Simulation summary

Ca2PdAgP2 (#187) by MACE-MPA-0 (machine-learned potential) → shear modulus (Hill average) 30.92 GPa, Young's modulus (Hill average) 80.72 GPa, elastic constant C11 141.8 GPa, elastic constant C12 75.78 GPa, elastic constant C13 43.65 GPa, elastic constant C33 70.70 GPa
YbCl2 (Pbca) by DFT-r2SCAN → bulk over shear modulus 2.01, longitudinal sound speed 3.39 km/s, transverse sound speed 1.85 km/s, mean sound speed 2.07 km/s, Debye temperature 211 K, minimum lattice thermal conductivity 0.46 W/(m K)